{"compound": "tetragonal PdO", "method": "DFT (PBEsol)", "mean linear thermal expansion coefficient at 300 K [10⁻⁶/K]": 5.218, "mean Grüneisen parameter at 300 K": 1.058, "heat capacity at constant pressure at 300 K [J/(mol K)]": 38.44, "entropy at 298.15 K [J/(mol K)]": 40.70, "measured": "linear thermal expansion coefficient = 7.7 10⁻⁶/K (tetragonal, along c, 293 to 1023 K), heat capacity = 7.53 cal/(mol K) (298 K), standard entropy = 39.3 J/(mol K) (298 K)"}
{"compound": "CaMnAlIn2", "space_group": "P4/mmm", "method": "PBEsol+DMFT", "remark": "not the ground state", "electronic heat capacity coefficient γ [mJ/(mol K²)]": 6.470}
{"compound": "ZrCoSi", "space_group": "Pnma", "method": "r2SCAN meta-GGA", "isochoric heat capacity (50 K) [J/(mol K)]": 10.8, "isochoric heat capacity (100 K) [J/(mol K)]": 34.8, "isochoric heat capacity (200 K) [J/(mol K)]": 58.5, "isochoric heat capacity (298 K) [J/(mol K)]": 66.6, "isochoric heat capacity (600 K) [J/(mol K)]": 72.6, "isochoric heat capacity (1000 K) [J/(mol K)]": 74.1}
{"compound": "Ca4Pd2AgAu", "space_group": "R-3m", "method": "r2SCAN meta-GGA", "energy above hull [meV/atom]": 31, "cohesive energy [eV/atom]": 3.47, "states at Fermi level [per eV per atom]": 0.47, "unenhanced Sommerfeld coefficient [mJ/(mol K²)]": 8.80, "density [g/cm³]": 6.15, "formation energy with spin-orbit coupling [eV/atom]": -0.615}
{"compound": "PtCuNi", "space_group": "P3m1", "method": "PBEsol+DMFT", "electronic heat capacity coefficient γ [mJ/(mol K²)]": 19.446}
{"compound": "Cs3V2Br9", "space_group": "P63/mmc", "method": "r2SCAN+U+rVV10", "vibrational entropy (50 K) [J/(mol K)]": 140, "vibrational entropy (100 K) [J/(mol K)]": 307, "vibrational entropy (200 K) [J/(mol K)]": 518, "vibrational entropy (298 K) [J/(mol K)]": 651, "vibrational entropy (600 K) [J/(mol K)]": 892, "vibrational entropy (1000 K) [J/(mol K)]": 1068}
{"compound": "Mg3VN2Se2", "space_group": "Pca21", "method": "PET-MAD, harmonic, on a structure that the potential relaxed and DFT didn't", "ratio of the lowest phonon gap's upper edge to its lower (1 if there is no gap) by a learned potential": 1.19, "zero-point energy by a learned potential [meV per atom]": 53.2, "vibrational entropy at 298 K by a learned potential [J/(mol K)]": 196.0}
{"compound": "InB5O8(OH)2", "space_group": "C2", "method": "r2SCAN meta-GGA", "vibrational entropy (50 K) [J/(mol K)]": 5, "vibrational entropy (100 K) [J/(mol K)]": 27, "vibrational entropy (200 K) [J/(mol K)]": 88, "vibrational entropy (298 K) [J/(mol K)]": 157, "vibrational entropy (600 K) [J/(mol K)]": 351, "vibrational entropy (1000 K) [J/(mol K)]": 542}